We ran PET-OMat-S (machine-learned potential) on Mn2FeSn (space group F-43m) and found that its conventional cell volume (Z = 4) is 216.5 Å³.

When cubic MgAl2N2F2 (space group #216) is calculated with SevenNet-0 (machine-learned potential), the conventional cell volume is 644.3 Å³ and the number of atoms in the cell is 56.

When rhombohedral LiSr2F4 (space group #160) is calculated with r2SCAN, the conventional cell volume (hexagonal axes) is 1464 Å³ and the number of atoms in the cell is 84.

We ran r2SCAN+rVV10 on cubic Li3Bi (space group Fm-3m) and found that its conventional cell volume (Z = 4) is 297.3 Å³.

When Al4BSb5 (space group I-4m2) is calculated with HSE06, the conventional cell volume (20 atoms) is 538.3 Å³ and the volume per atom is 26.92 Å³.

We ran LDA on trigonal BAlN2 (space group #156) and found that its conventional cell volume (4 atoms) is 31.92 Å³.

We ran r2SCAN on tetragonal Y2AuZn7 (space group #115) and found that its conventional cell volume is 180.2 Å³, its number of formula units Z is 1 and its volume per atom is 18.02 Å³.

We ran r2SCAN on hexagonal Ti6SnO (space group #176) and found that its conventional cell volume is 254.9 Å³, its number of formula units Z is 2 and its volume per atom is 15.93 Å³.

When hexagonal Tl2Sc7N6 (space group #194) is calculated with r2SCAN+rVV10, the conventional cell volume (30 atoms) is 413.1 Å³.

We ran PBE on hexagonal TaNbC2 (space group #187) and found that its conventional cell volume is 44.84 Å³, its number of formula units Z is 1 and its volume per atom is 11.21 Å³.

We ran r2SCAN+rVV10 on tetragonal KAuSe2 (space group #127) and found that its conventional cell volume (8 atoms) is 215.0 Å³ and its volume per atom is 26.87 Å³.

When Cd2SnP2Se (space group I-4m2) is calculated with r2SCAN, the conventional cell volume (Z = 2) is 318.6 Å³.